DFT results

orthorhombic sodium aurate (NaAuO2) in Pmma
functional: DFT-r2SCAN
cell volume (8 atoms): 111.0 Å³

tetragonal Zr4AgCu in I422
functional: DFT-PBEsol
cell volume: 234.1 Å³
number of atoms in the cell: 12

CdNi3O4 in Pm-3n
functional: DFT-r2SCAN
cell volume: 159.1 Å³
number of atoms in the cell: 16

Fe15Cu5Al9 in Cmmm
functional: DFT-r2SCAN
cell volume (116 atoms): 1429 Å³

rhombohedral BiGaTe3 in R3m
functional: MS-PBEl
cell volume (hexagonal axes, 15 atoms): 436.9 Å³

YNi2B2C in I4/mmm
functional: PET-OMat-S (machine-learned potential)
cell volume: 130.3 Å³
number of formula units Z: 2
volume per atom: 10.86 Å³

Ti4TaCu3 in P4/mmm
functional: MACE-MPA-0 (machine-learned potential)
cell volume (Z = 1): 122.5 Å³

tetragonal Li2BaTe2 in I4/mmm
functional: DFT-HSE06
cell volume (Z = 2): 283.2 Å³
volume per atom: 28.32 Å³